Calculated properties

compound	space group	theory	KR (300 K, MLIP) [GPa]
Re4Al3	I4/mmm	a learned potential, Reuss's bound at 300 K, on a structure that the potential relaxed and DFT didn't	231.4